DFT-PBEsol run on GaAl4As5 (I-4m2) finished: unit cell volume = 457.6 Å³, number of formula units Z = 2, volume per atom = 22.88 Å³
DFT (r2SCAN) run on Sr5V6O18 (Pmmm) finished: unit cell volume (Z = 1) = 330.3 Å³